formula	space group	functional	result
As₃Te₂S₂	C2/m, #12	PET-MAD-S 1.6 (machine-learned potential)	volume of the conventional unit cell (Z = 2) 366.6 Å³; volume per atom 26.18 Å³
tellurium	Pm3̄m, #221	PET-MAD-S 1.6 (machine-learned potential)	volume of the conventional unit cell 32.45 Å³; number of atoms in the cell 1; volume per atom 32.45 Å³
GeMg₄O₅	I4/mmm, #139	DFT (r2SCAN)	volume of the conventional unit cell (20 atoms) 204.3 Å³
CaIr₅ intermetallic	P6/mmm, #191	PET-OMat-S (machine-learned potential)	volume of the conventional unit cell (Z = 1) 105.8 Å³; volume per atom 17.64 Å³
cesium hafnium tin iodide Cs₄HfSnI₁₂	R3̄m, #166	DFT-PBE	volume of the conventional unit cell (hexagonal axes, 54 atoms) 2608 Å³
Ni₃Au₂CuSn₆ intermetallic	P3̄1m, #162	MACE-MPA-0 (machine-learned potential)	volume of the conventional unit cell 237.8 Å³; number of atoms in the cell 12; volume per atom 19.81 Å³
meyerhofferite (CaB₃O₃(OH)₅·H₂O)	-	r²SCAN+rVV10	volume of the conventional unit cell (Z = 2) 334.4 Å³; volume per atom 8.360 Å³
ZrSi₂O₆	C222, #21	PET-MAD-S 1.6 (machine-learned potential)	volume of the conventional unit cell 306.3 Å³; number of formula units Z 2; volume per atom 17.02 Å³
orthorhombic GeS	Pnma	rVV10	volume of the conventional unit cell (8 atoms) 177.8 Å³
ZnNi₂Cu₃ intermetallic	P6/mmm, #191	PET-OMat-S (machine-learned potential)	volume of the conventional unit cell 77.66 Å³; number of atoms in the cell 6
CaO2	Immm	hybrid DFT (HSE06)	volume of the conventional unit cell 76.57 Å³; number of atoms in the cell 6; volume per atom 12.76 Å³
Cu3Au-type AuAg₃	-	OFR2	volume of the conventional unit cell 67.39 Å³; number of formula units Z 1; volume per atom 16.85 Å³